Computed values

calcium ferrite-type NaV2O4 by r²SCANh => magnetic moment per formula unit 3.00 μB
NbVBr6 (P-31m, no. 162) by rev-vdW-DF2 (remark: another spin order may be lower) => net moment 1.76 μB/formula unit
CuGeC (P-3m1, no. 164) by r²SCAN => net magnetic moment 0.00 μB/formula unit
InAlSnO5 (P21/c, no. 14) by r²SCAN+rVV10 => total spin moment per formula unit 0.00 μB
FeSn23Ge8Te32 (Cm, no. 8) by r²SCAN+rVV10 => total magnetic moment 0.00 μB per formula unit
manganese monoselenide (Fm-3m, no. 225) by r²SCAN (remark: other calculations of this phase find no net moment) => net magnetic moment 4.63 μB per formula unit
YTe2Se (Cmcm, no. 63) by r²SCAN+rVV10 => total magnetic moment per formula unit 0.00 μB
WFeB (P-62m, no. 189) by GGA-PBE => net moment 0.00 μB per formula unit
SnMoO4 (I41md, no. 109) by GGA-PBEsol (remark: not the ground state) => net magnetic moment 1.88 μB per formula unit
Sc3PdSi2 (Pnma, no. 62) by r²SCAN => total spin moment 0.46 μB per formula unit
MnFe2TcO6 (R32, no. 155) by r²SCAN+U => net magnetic moment per formula unit 0.00 μB
Ba2LaReO6 (P-1, no. 2) by r²SCAN (remark: the magnetic order is undecided) => net moment 0.00 μB/formula unit
Fe3Si4 (C2/m, no. 12) by LDA+SOC (remark: other calculations of this phase find no net moment) => magnetic moment per formula unit 2.15 μB
Sr2Cd17 (R-3m) by r²SCAN => net moment per formula unit 0.00 μB
Pt4SiP7 (R3, no. 146) by r²SCAN => net magnetic moment 0.00 μB/formula unit
Heusler FeCo2Ga by HSE03 => magnetic moment 6.01 μB/formula unit
Co4RhPt3 (Pmm2, no. 25) by r²SCAN => magnetic moment per formula unit 10.63 μB
Ca2RhO4 (Cmmm, no. 65) by r²SCAN => magnetic moment 0.00 μB per formula unit
K3PtF (Pm-3m, no. 221) by r²SCAN => magnetic moment 0.00 μB/formula unit
Rb7NbBi2Sb2 (Pmn21, no. 31) by r²SCAN+rVV10 => net magnetic moment per formula unit 0.00 μB
tin hexathiohypodiphosphate (P21/c, no. 14) by r²SCAN+rVV10 => magnetic moment 0.00 μB/formula unit
dithallium selenide (P-3m1, no. 164) by HSE06+D3 => net magnetic moment 0.00 μB per formula unit
Y6ZrTe7 (R-3) by r²SCAN+rVV10 => net moment per formula unit 0.00 μB
Y3S2 (R-3c, no. 167) by r²SCAN => net moment 0.00 μB per formula unit